First-principles data

compound & symmetry & theory & volume of the conventional unit cell (20 atoms) [Å³] & volume per atom [Å³] \\
\hline
Ba3SrMg2As4 & Cm & LDA & 600.6 & 30.03 \\